Calculated properties

compound & symmetry & functional & result \\
\hline
Er$_2$SrO$_4$ & Pnma & DFT-HSE06 & unit-cell volume (28 atoms) 397.9 Å³ \\
Cd2Ca2AsPCl2 & Pmm2 & PET-OMat-S+D3(BJ) (machine-learned potential) & conventional cell volume 219.2 Å³; number of atoms in the cell 8 \\